Zr2WHf2C5 in R-3m | PET-OMAD-S (machine-learned potential) | unit cell volume (hexagonal axes) 714.9 Å³ | number of atoms in the cell 60
Ba3PdSe5 (barium palladium selenide) in P21/m | r2SCAN+rVV10 | unit cell volume 556.7 Å³ | number of formula units Z 2 | volume per atom 30.93 Å³
LiSb2NbO6 in P4mm | PBE+D3(BJ) | unit cell volume 144.2 Å³ | number of atoms in the cell 10
Zn2Ti5O12 in C2/m | DFT (r2SCAN) | unit cell volume 867.9 Å³ | number of atoms in the cell 76
Ca3La3Si4 (calcium lanthanum silicide) in Amm2 | DFT (r2SCAN) | unit cell volume 547.4 Å³ | number of atoms in the cell 20
Zn2Cd2SeS3 in P1 | hybrid DFT (HSE06) | unit cell volume 181.1 Å³ | number of formula units Z 1
HfNbV4 intermetallic in F-43m | MACE-MPA-0 (machine-learned potential) | unit cell volume 373.0 Å³ | number of atoms in the cell 24
AgIn2Bi intermetallic in R3m | SevenNet-0 (machine-learned potential) | unit cell volume (hexagonal axes) 332.6 Å³ | number of formula units Z 3